Simulation summary

Crystal & Space group & Functional & Remark & HSE06 electron DOS mass [m₀] \\
\hline
Mo$_2$TaO$_6$ & P4$_2$/mnm, #136 & HSE06 with spin-orbit coupling where it matters, at 300 K & without spin-orbit coupling & 0.96 \\